Calculated properties

Within r²SCAN, YHf3Ir2 in Fmm2, #42 is found to have a crystallographic density Dx of 13.41 g/cm^3, an E_compound − E_competing phases of 126 meV/atom, a cohesive energy per atom of 6.95 eV per atom and an electronic density of states at the Fermi level N(EF) of 0.74 per eV per atom.